Computed values

Compound & Symmetry & Functional & Result \\
\hline
WRb$_{2}$Se$_{4}$ & Pnma, #62 & r²SCAN+rVV10 & tungsten electric field gradient (V$_{zz}$) 3.21 ×10²¹ V/m²; asymmetry parameter of the electric field gradient at W 0.40 \\
Na3Cd4F12 & Im-3 & r2SCAN & fluorine electric field gradient (V$_{zz}$) 10.8 ×10²¹ V/m²; asymmetry parameter of the electric field gradient at F 0.20 \\
In$_{4}$SrGe$_{2}$ & Cmmm, #65 & r2SCAN & strontium electric field gradient (V$_{zz}$) 4.58 ×10²¹ V/m²; asymmetry parameter of the electric field gradient at Sr 0.06; absolute value of eQV_zz/h at the strontium nucleus 33.8 MHz; highest ν$_{NQR}$(Sr) 5.63 MHz; germanium electric field gradient (V$_{zz}$) 3.84 ×10²¹ V/m²; asymmetry parameter of the electric field gradient at Ge 0.11 \\
PdCuBi$_{2}$O$_{6}$ & P2$_{1}$/c, #14 & r²SCAN+U & bismuth electric field gradient (V$_{zz}$) -16.5 ×10²¹ V/m²; asymmetry parameter of the electric field gradient at Bi 0.90; absolute value of eQV_zz/h at the bismuth nucleus 168 MHz; highest ν$_{NQR}$(Bi) 26.0 MHz; copper electric field gradient (V$_{zz}$) -15.4 ×10²¹ V/m²; asymmetry parameter of the electric field gradient at Cu 0.13 \\
Pt$_{2}$W$_{3}$N & P4$_{1}$32, #213 & r2SCAN & tungsten electric field gradient (V$_{zz}$) -12.6 ×10²¹ V/m²; asymmetry parameter of the electric field gradient at W 0.78; nitrogen electric field gradient (V$_{zz}$) 1.33 ×10²¹ V/m²; asymmetry parameter of the electric field gradient at N 0.00; absolute value of eQV_zz/h at the nitrogen nucleus 0.656 MHz; highest ν$_{NQR}$(N) 0.492 MHz \\
GaRh$_{2}$La$_{2}$ & Immm, #71 & r2SCAN & gallium electric field gradient (V$_{zz}$) 8.15 ×10²¹ V/m²; asymmetry parameter of the electric field gradient at Ga 0.48; absolute value of eQV_zz/h at the gallium nucleus 33.7 MHz; highest ν$_{NQR}$(Ga) 17.5 MHz \\
SnTiIr$_{2}$ & I4/mmm, #139 & r2SCAN & titanium electric field gradient (V$_{zz}$) -1.99 ×10²¹ V/m²; asymmetry parameter of the electric field gradient at Ti 0.00; absolute value of eQV_zz/h at the titanium nucleus 11.9 MHz; highest ν$_{NQR}$(Ti) 2.54 MHz; tin electric field gradient (V$_{zz}$) 4.28 ×10²¹ V/m²; asymmetry parameter of the electric field gradient at Sn 0.00 \\
Mn$_{2}$VNb & Pmma, #51 & r2SCAN & niobium electric field gradient (V$_{zz}$) 1.05 ×10²¹ V/m²; asymmetry parameter of the electric field gradient at Nb 0.44; absolute value of eQV_zz/h at the niobium nucleus 8.15 MHz; highest ν$_{NQR}$(Nb) 1.34 MHz; vanadium electric field gradient (V$_{zz}$) 0.40 ×10²¹ V/m²; asymmetry parameter of the electric field gradient at V 0.13 \\